Computed values

Calculations on Br₃In (space group No. 12) with DFT-PBE yield a volume of the conventional unit cell of 604.3 Å³ and a number of formula units Z of 4.

Calculations on Hf3TaC2N2 (space group P4/mmm) with r²SCAN+SOC yield a unit cell volume of 93.37 Å³ and a number of formula units Z of 1.

With HSE12s, we obtain for Cs2TaBr3ClI2 (space group Fmm2) a cell volume V of 1422 Å³ and a number of atoms in the cell of 36.

With r²SCAN+D4+SOC, we obtain for ClPZn₂ (space group No. 156) a unit cell volume of 88.34 Å³, a number of atoms in the cell of 4 and a volume per atom of 22.08 Å³.

Calculations on Cu₆Ga₃S₄Sc₂Si₂₅Zr₁₇ (space group No. 38) with DFT-r2SCAN yield a unit-cell volume (114 atoms) of 1900 Å³.

Calculations on Bi₄Br₉Ca₁₂K₃Se₃ (space group No. 223) with DFT-r2SCAN yield a cell volume V of 1959 Å³ and a number of atoms in the cell of 62.

With DFT-PBE, we obtain for N₃NbTiV (space group No. 44) a cell volume V (Z = 2) of 117.4 Å³.

With DFT-r2SCAN, we obtain for Mg₂O₄Si (space group No. 44) a unit cell volume (Z = 2) of 142.4 Å³.

With DFT-HSE06, we obtain for GaInSb₂ (space group No. 129) a unit cell volume of 208.3 Å³, a number of formula units Z of 2 and a volume per atom of 26.04 Å³.

Calculations on Ag₂InMgTe₄ (space group No. 82) with r²SCAN+rVV10 yield a volume of the unit cell of 522.9 Å³, a number of formula units Z of 2 and a volume per atom of 32.68 Å³.

With DFT-PBEsol, we obtain for Ga₂IrLa₅ (space group No. 55) a unit cell volume of 451.9 Å³ and a number of formula units Z of 2.

Calculations on Tl2Hg3Te4 (space group C2/c) with AM05 yield a unit cell volume of 1163 Å³ and a number of formula units Z of 4.

With DFT-PBEsol, we obtain for Ag₄GeS₈TiZn₂ (space group No. 5) a conventional cell volume (32 atoms) of 670.6 Å³.

Calculations on ordered Fe₃Ge₀.₅Si₀.₅ (space group No. 123) with DFT-r2SCAN yield a unit cell volume (8 atoms) of 93.20 Å³.

With r²SCAN+rVV10, we obtain for N₂O₂SeTh₃ (space group No. 166) a unit cell volume (hexagonal axes) of 432.5 Å³ and a number of formula units Z of 3.

Calculations on Se₆TaV₂Zr (space group No. 143) with r²SCAN+rVV10 yield a unit cell volume of 628.2 Å³ and a number of atoms in the cell of 30.

Calculations on AuIn₃ (space group No. 225) with OFR2 yield a unit cell volume (Z = 4) of 369.5 Å³.

With SG4, we obtain for RuTi (space group No. 65) a unit-cell volume of 57.26 Å³ and a number of formula units Z of 2.

With SevenNet-0 (machine-learned potential), we obtain for Ga₄Mn₃O₁₂Y (space group No. 204) (remark: not the ground state) a conventional cell volume (40 atoms) of 414.1 Å³.

With DFT-PBE, we obtain for antifluorite Na₂S a cell volume V (Z = 4) of 284.7 Å³ and a volume per atom of 23.72 Å³.

With SCAN+rVV10, we obtain for fct FePt a unit cell volume (2 atoms) of 26.80 Å³.

Calculations on YbTcO3 (space group R3c) with DFT-r2SCAN yield a cell volume V (hexagonal axes, 30 atoms) of 360.6 Å³ and a volume per atom of 12.02 Å³.

With DFT-PBE, we obtain for Ag₂B₂Co₃ (space group No. 55) a unit-cell volume of 151.3 Å³, a number of formula units Z of 2 and a volume per atom of 10.81 Å³.

With DFT (LDA), we obtain for Rh (space group I4/mmm) a volume of the unit cell (2 atoms) of 27.28 Å³ and a volume per atom of 13.64 Å³.

With r²SCAN+rVV10, we obtain for O₂Sc₂Sn (space group No. 139) a cell volume V (Z = 2) of 168.8 Å³ and a volume per atom of 16.88 Å³.

Calculations on InNpO₆Tl₂ (space group No. 225) with DFT-r2SCAN yield a unit cell volume (Z = 4) of 600.4 Å³.

With DFT-PBE, we obtain for SnF2 (space group P41212) a unit cell volume of 236.3 Å³ and a number of formula units Z of 4.

Calculations on purple plague (Al₂Au) with PBE+D3(BJ) yield a unit-cell volume (12 atoms) of 215.1 Å³ and a volume per atom of 17.93 Å³.

Calculations on LiSiY (space group No. 129) with vdW-DF-cx yield a volume of the conventional unit cell of 118.0 Å³ and a number of formula units Z of 2.

With DFT-r2SCAN, we obtain for CCo₃Pt (space group No. 221) a conventional cell volume of 55.10 Å³, a number of formula units Z of 1 and a volume per atom of 11.02 Å³.

Calculations on In6AsS4 (space group Cmcm) with DFT-PBEsol yield a cell volume (Z = 4) of 1091 Å³.

With DFT-r2SCAN, we obtain for K6Fe2O5 (space group Cm) a conventional cell volume (Z = 2) of 514.8 Å³.